Calculated properties

At the PET-OMAD-S (machine-learned potential) level, cubic PdSnS (space group P213, cubic) shows a cell volume (12 atoms) of 227.6 Å³.
According to PBEsol, Zr2ReH6 (space group I4/mmm) has a unit cell volume (18 atoms) of 145.3 Å³.
At the LDA level, B2 LaIn shows a volume of the unit cell (Z = 1) of 57.22 Å³.
At the optB88-vdW level, Heusler Ni2ZrAl shows a unit cell volume of 229.1 Å³ and a number of atoms in the cell of 16.
At the PET-OMat-S (machine-learned potential) level, TiFe6Ge4Si2 (space group P6/mmm) shows a volume of the conventional unit cell of 166.9 Å³, a number of atoms in the cell of 13 and a volume per atom of 12.84 Å³.
At the r2SCAN level, monoclinic Rb7Ti8O20 (space group P21/m, monoclinic) shows a unit cell volume (70 atoms) of 1206 Å³.
At the r2SCAN level, tetragonal Mn2Ge (space group P4/nmm, tetragonal) shows a unit cell volume of 88.38 Å³ and a number of formula units Z of 2.
According to PET-MAD-S 1.6 (machine-learned potential), monoclinic Sc2Ti2Ir3 (space group C2/m, monoclinic) has a cell volume V of 245.3 Å³ and a number of atoms in the cell of 14.
At the r2SCAN level, tetragonal BaGaTh6N4 (space group P4/mmm, tetragonal) shows a cell volume (12 atoms) of 275.3 Å³.
At the r2SCAN level, tetragonal AgNiP (space group I4/mmm, tetragonal) shows a cell volume (12 atoms) of 171.0 Å³ and a volume per atom of 14.25 Å³.
At the r2SCAN level, Y3Mg3PtAl2 (space group P-62m) shows a unit cell volume (Z = 1) of 206.4 Å³ and a volume per atom of 22.93 Å³.
At the r2SCAN level, ZnTa2Se6 (space group P42/mnm) shows a unit cell volume (18 atoms) of 423.7 Å³ and a volume per atom of 23.54 Å³.
At the rev-vdW-DF2 level, PtReS4 (space group P2/m) shows a unit-cell volume of 108.2 Å³ and a number of formula units Z of 1.
At the r2SCAN level, tetragonal OsO2 (osmium dioxide) (space group P42/mnm, tetragonal) shows a cell volume V of 63.72 Å³ and a number of atoms in the cell of 6.
According to r2SCAN+U+rVV10, KNiCrF6 (space group Imma) has a unit cell volume (Z = 4) of 519.8 Å³ and a volume per atom of 14.44 Å³.
According to mBEEF, A15 niobium has a conventional cell volume (8 atoms) of 143.7 Å³.
At the PBE level, monoclinic Li2WO3(TeO3) (space group P21/c, monoclinic) shows a cell volume (Z = 4) of 508.4 Å³ and a volume per atom of 12.71 Å³.
At the r2SCAN+rVV10 level, monoclinic Cu3HgTe2 (space group C2/m, monoclinic) shows a unit cell volume of 538.3 Å³ and a number of atoms in the cell of 24.
At the HSE06 level, monoclinic Cu2HgSnSe2STe (space group Cm, monoclinic) shows a cell volume V (16 atoms) of 405.1 Å³ and a volume per atom of 25.32 Å³.
According to PBEsol, rhombohedral ZnSe (zinc selenide) (space group R3m, rhombohedral) has a cell volume (hexagonal axes, 36 atoms) of 804.9 Å³.
At the r2SCAN level, tetragonal LaCoPdGe2 (space group I-4m2, tetragonal) shows a conventional cell volume (10 atoms) of 186.3 Å³.
At the PBEsol level, Mo2RuNi (space group P4/mmm) shows a conventional cell volume (4 atoms) of 54.05 Å³.
According to HISS, tetragonal AuCuHgSiS4 (space group I-4, tetragonal) has a unit cell volume (Z = 2) of 327.2 Å³.
At the r2SCAN level, Sc3Cu2Ge4 (space group C2/m) shows a volume of the conventional unit cell (Z = 2) of 306.2 Å³.